Calculated properties

PtAgCu in I4mm was studied in r2SCAN+SOC, where its atomic volume equals 14.6 Å^3/atom. AuGaSe₂ in I4̄2d was studied in HSE06 hybrid DFT, where its atomic volume equals 24.6 Å^3/atom. F₆PtSTi in P2₁ was studied in r2SCAN+U+rVV10, where its atomic volume equals 14.2 Å^3/atom. Within GFN1-xTB (tight binding), GeSi₂Sn in Pmm2 (+3% biaxial strain in the (001) plane) is found to have an atomic volume of 25.2 Å^3/atom.